Task: estimate the PBEsol result for Ta2VMo3 in P4/mmm.
Answer: formation enthalpy -0.15 eV atom⁻¹

Task: estimate the r²SCAN result for Ta2Ni3Si in P63/mmc.
Answer: crystallographic density D_x 12.21 g/cm³, E_hull (compound itself excluded from the hull) 19 meV per atom, cohesive energy per atom 6.26 eV atom⁻¹ and density of states at the Fermi level 0.58 per eV per atom

Q: What does r²SCAN give for MgZrRhGa in F-43m?
A: The DOS at E_F is 0.54 per eV per atom.

Q: What does r2SCAN+rVV10 give for C17H12Mn2O5 in Pmn21?
A: The energy above hull (E_hull) is 300 meV per atom, the cohesive energy per atom is 5.26 eV atom⁻¹ and the crystallographic density D_x is 1.90 g/cm³.